Computed values

Task: estimate the r²SCAN result for CuNbS2 (space group P63/mmc).
Answer: bulk modulus K 110 GPa

Task: estimate the r²SCAN result for the Pd-Au-Zn compound PdAu5Zn6 (space group #65).
Answer: mean Bader basin volume V_Bader of Pd 17.1 Å^3, mean Bader basin volume V_Bader of Au 19.8 Å^3 and mean Bader basin volume V_Bader of Zn 11.3 Å^3

Q: What does r2SCAN+rVV10 give for K2BePo2 (space group #72)?
A: The electron band mass is 0.18 m₀.

Task: estimate the r²SCAN result for KCuCrO4F (space group #33) (remark: the magnetic order is undecided).
Answer: net magnetization 0.00 μB per atom

Task: estimate the r²SCAN result for Ca2Zn4GaSi3 (space group P-4m2).
Answer: interband ε2 at 3 eV 26 and interband ε2 at 5 eV 6.8

Q: What does r²SCAN give for the Mg-In-Sn compound Mg2In6Sn (space group #2)?
A: The plasma frequency ωp is 6.29 eV, the square root of the mean-square Fermi velocity is 9.87 ×10⁵ m/s, the ρ·λ is 13.2 ×10⁻¹⁶ Ω m², the minimum unscreened plasma frequency is 5.75 eV, the maximum plasma frequency is 7.04 eV and the ρλ product along the best axis is 11.1 ×10⁻¹⁶ Ω m².

Q: What does PET-OMat-S (machine-learned potential) give for TaRu2In (space group Fm-3m)?
A: The atomic volume is 16.2 Å^3/atom.

Task: estimate the r2SCAN+rVV10 result for an In2Se3-oct/WSi2N4 heterobilayer.
Answer: interface binding energy 16.8 meV Å⁻², van der Waals gap 3.39 angstrom and interfacial dipole shift 0.496 eV

Q: What does r²SCAN give for the Mg-Hf-Ni-Pt compound MgHfNiPt (space group #216)?
A: The DOS(EF) is 0.46 per eV per atom.

Q: What does r²SCAN give for rock-salt CaS (space group #225) (at 600 K)?
A: The median mean free path of heat carriers is 18 nm, the median heat-carrier speed is 3.5 km/s and the median phonon lifetime (heat-carrying modes) is 4.8 ps.

Q: What does r2SCAN+rVV10 give for glassy Si0.44Te0.37Ge0.19 (remark: a learned potential made the glass; this method failed its lab check; its conductivities tend to be low)?
A: The Allen–Feldman thermal conductivity κAF at room temperature is 0.167 W m-1 K-1 and the thermal diffusivity a (T = 300 K) is 0.129 mm²/s.

Q: What does r2SCAN+rVV10 give for InSnAs (space group P-3m1)?
A: The atomic volume is 30.8 Å^3/atom.

Q: What does HSE06 give for Ag2CuAsO4 (space group P1)?
A: The calculated direct band gap is 1.67 eV and the calculated Eg (with SOC) is 1.05 eV.

Q: What does r²SCAN give for Ti2V5Mo4 (space group C2/m)?
A: The elastic stiffness C46 is 13.0 GPa.

Q: What does r²SCAN give for the Sc-Co-Al compound ScCo4Al (space group #216)?
A: The magnetic polarization J is 0.89 T and the Fermi-level spin polarization is -67 %.

Q: What does r²SCAN give for the (001) surface of AgCuS (space group Pnma) (ending in S over Ag, from the bulk band edges)?
A: The CBM depth below vacuum is 4.59 eV.

Q: What does r2SCAN+SOC give for electron transport in LaYO2Se (space group #11)?
A: The S (300 K, doping 1e+18 cm⁻³) is -544 μV/K, the S (300 K, doping 1e+19 cm⁻³) is -348 μV/K, the S (300 K, doping 1e+20 cm⁻³) is -166 μV/K and the S (300 K, doping 1e+21 cm⁻³) is -57 μV/K.

Q: What does r2SCAN+rVV10 with HSE06 band edges give for the Tb2O2Te (103) [I4/mmm]/KErS2 (10-14) [R-3m] interface (remark: 4f levels left out)?
A: The valence band offset (film relative to the substrate) is 1.42 eV and the conduction band offset (film relative to the substrate) is -0.01 eV.

Task: estimate the r2SCAN+rVV10 and r2SCAN result for ordered AgIn0.5Al0.5Te2 (space group #82) (remark: signs depend on the cell's orientation).
Answer: piezo constant e14 -0.13 C/m², piezo constant e15 0.01 C/m², piezo constant e31 -0.01 C/m² and piezo constant e36 -0.05 C/m²

Q: What does r2SCAN+rVV10 give for the lithium strontium tantalum oxide Li3SrTa4O12 (space group #204)?
A: The net magnetization is 0.00 μB per atom.

Task: estimate the DD-RSH-CAM result for fluorine on the oxygen site in alpha-MoO3 (space group #62) (site 4c at 0.09 0.25 0.52) (remark: further charges may be stable).
Answer: free-to-bound emission linewidth at room temperature (hole capture in charge state 0) 0.62 eV

Task: estimate the HSE06 result for ordered Ba0.75Ca0.25CrP2O8 (space group #5) (remark: the magnetic order is undecided).
Answer: maximum magnetic moment on an individual atom 1.69 μ_B, magnetic polarization J 0.15 T and energy advantage of parallel spin alignment over the best alternative arrangement 0.0 meV per magnetic atom

Task: estimate the r2SCAN+D3(BJ) result for an ultrathin sheet of hafnium selenide Hf3Se2 (space group #139) (3 layers).
Answer: cleavage energy Ecl 0.63 J m-2

Task: estimate the r²SCAN result for Ba4Ir3O10 (space group P21/c).
Answer: DOS at EF with SOC 0.36 per eV per atom

Task: estimate the r2SCAN+D3(BJ)-ATM result for the (110) surface plane of VO2(R) (12.8 Å film).
Answer: WF 5.73 eV
Experiment gives VO2 (P21/c) a work function of 4.81 eV.

Task: estimate the r²SCAN result for RuIr2Ga3 (space group Cmmm).
Answer: unscreened Drude plasma energy 5.85 eV, lowest principal unscreened plasma frequency 5.67 eV, lowest volume plasmon energy Ep 19.83 eV, solar absorptivity of the opaque material 46 %, fraction of daylight transmitted by a 10-nm-thick film 32 % and energy width ΔE of the hyperbolic window 0.00 eV

Q: What does r2SCAN+U give for the magnesium iron oxide Mg2FeO4 (space group #65)?
A: The E_form is -2.30 eV atom⁻¹.

Task: estimate the Boltzmann transport at a constant relaxation time (r2SCAN's bands fitted to HSE06's, with spin-orbit coupling) result for ScSiTe3 (space group #148) (temperature: 900, bands: hse06, doping: 19).
Answer: S (p = 10¹⁹ cm⁻³, T = 900 K, constant τ) 420 μV/K, conductivity mass of holes (p = 10¹⁹ cm⁻³, T = 900 K) 0.58 m₀, Nv*K* for 10¹⁹ holes/cm³ at T = 900 K 1.9, maximum p-type power factor at 900 K (τ = 10 fs) 27.5 μW/(cm K²), peak thermoelectric power factor (PF) for holes along the most favourable axis at 900 K with a constant relaxation time of 10 fs 31.0 μW/(cm K²) and thermoelectric power factor (PF) anisotropy ratio, best/worst axis, with hole doping optimised for the best axis (T = 900 K) 1.5

Task: estimate the EAM (force field) result for the Ta-Ni-Cu compound TaNi2Cu (space group #119).
Answer: minimum optical phonon frequency ω_min at the Γ point (imaginary modes negative) 155.3 cm⁻¹

Q: What does HSE06 give for the Ti-Fe-Pb compound TiFe2Pb (space group #225)?
A: The minimum optical phonon frequency ω_min at the Γ point (imaginary modes negative) is 205.1 cm⁻¹.

Q: What does r²SCAN give for the La-Au-Al compound La3Au2Al4 (space group #12)?
A: The number of 3p electrons per aluminum atom in filled states is 2.2 and the barycentre of the filled part of the Al 3p band referenced to the Fermi energy is -2.22 eV.

Task: estimate the LDA result for the Cu-Ir-Al compound CuIrAl4 (space group #123) (1 + 1 superlattice).
Answer: E_form -0.42 eV atom⁻¹